formula; symmetry; method; result
Zr2As3Se; P4mm; a learned potential, harmonic, on a structure that the potential relaxed and DFT didn't; "lowest optical phonon at Γ (negative if imaginary) by a learned potential 100 cm⁻¹; highest phonon at Γ without the LO shift by a learned potential 249 cm⁻¹; lowest phonon among the waves that double the cell (negative if imaginary) by a learned potential 57 cm⁻¹; most imaginary phonon (negative, or 0 if there is none) by a learned potential 0 cm⁻¹; top of the phonon spectrum by a learned potential 252 cm⁻¹; mean phonon frequency by a learned potential 169 cm⁻¹"
indium hydroxide (In(OH)₃); No. 9; PET-MAD, harmonic (on a structure that the potential relaxed and DFT didn't); "lowest optical phonon at Γ (negative if imaginary) by a learned potential 107 cm⁻¹; highest phonon at Γ without the LO shift by a learned potential 3673 cm⁻¹; lowest phonon among the waves that double the cell (negative if imaginary) by a learned potential 64 cm⁻¹; most imaginary phonon (negative, or 0 if there is none) by a learned potential 0 cm⁻¹; top of the phonon spectrum by a learned potential 3677 cm⁻¹; mean phonon frequency by a learned potential 922 cm⁻¹"
Ca₃Pd₄Tl₄; No. 217; a learned potential, harmonic, on a structure that the potential relaxed and DFT didn't; "lowest optical phonon at Γ (negative if imaginary) by a learned potential 19 cm⁻¹; highest phonon at Γ without the LO shift by a learned potential 237 cm⁻¹; lowest phonon among the waves that double the cell (negative if imaginary) by a learned potential -18 cm⁻¹; most imaginary phonon (negative, or 0 if there is none) by a learned potential -18 cm⁻¹; top of the phonon spectrum by a learned potential 237 cm⁻¹"
Ba₂GdUO₆; No. 225; PET-OMat, harmonic (on a structure that the potential relaxed and DFT didn't); "lowest optical phonon at Γ (negative if imaginary) by a learned potential -138 cm⁻¹; highest phonon at Γ without the LO shift by a learned potential 747 cm⁻¹; lowest phonon among the waves that double the cell (negative if imaginary) by a learned potential -122 cm⁻¹; most imaginary phonon (negative, or 0 if there is none) by a learned potential -138 cm⁻¹; top of the phonon spectrum by a learned potential 747 cm⁻¹; frequency of the octahedra's tilt (negative if imaginary) by a learned potential -138 cm⁻¹"